At the r2SCAN+rVV10 level, bulk Janus 3R-MoSeS shows a Vzz(S) of -5.35 ×10²¹ V/m², a η of the EFG at S of 0.00, a magnitude of the S quadrupole coupling constant of 8.97 MHz and a highest S NQR frequency of 4.48 MHz. At the r²SCAN level, Sr2In5Sn4 (C2/m) shows a Vzz(Sr) of -2.10 ×10²¹ V/m², a η of the EFG at Sr of 0.45, a magnitude of the Sr quadrupole coupling constant of 15.5 MHz and a highest Sr NQR frequency of 2.54 MHz.